## CdCr3S4 in Pmn2_1, orthorhombic
DFT-r2SCAN results
energy of formation: -0.70 eV per atom

## LaPtPdIn in R3m
DFT-HSE06 results
remark: doubtful: it includes the strain energy of another functional's geometry
energy of formation: -1.02 eV per atom

## Ag4CaMg8 in I4/mmm, tetragonal
DFT-r2SCAN results
energy of formation: -0.17 eV per atom

## CuMg30MnO32 in P4/mmm, tetragonal
r²SCAN+U results
energy of formation: -2.94 eV per atom

## CuIn3Pd4 in P4/mmm, tetragonal
vdW-DF2 results
energy of formation: -0.27 eV per atom

## Ta3Li2 in I4/mmm
optB86b-vdW results
energy of formation: 0.36 eV per atom

## Ca2NiRh3 in R-3m, rhombohedral
DFT-r2SCAN results
energy of formation: -0.40 eV per atom

## C39H31NO4S in P1, triclinic
r²SCAN+rVV10 results
energy of formation: -0.07 eV per atom

## NNiSiY in P4/nmm, tetragonal
SevenNet-l3i5 (machine-learned potential) results
energy of formation: -1.04 eV per atom

## BaC2N2S2 in C2/c, monoclinic
DFT-r2SCAN results
energy of formation: -0.63 eV per atom

## CaBi2Cu2O4Te2 in I4/mmm
r²SCAN+rVV10 results
energy of formation: -1.23 eV per atom

## GaPCl in R-3m
r²SCAN+rVV10 results
energy of formation: -0.80 eV per atom

## Ni2Pt in Cmcm, orthorhombic
DFT-r2SCAN results
energy of formation: -0.04 eV per atom

## BiS6Y3 in P2_1/m, monoclinic
DFT-r2SCAN results
energy of formation: -1.89 eV per atom

## HfVPt6 in P4/mmm
DFT-r2SCAN results
energy of formation: -0.82 eV per atom

## GaRbTe2 in I4/mcm, tetragonal
DFT-r2SCAN results
energy of formation: -0.85 eV per atom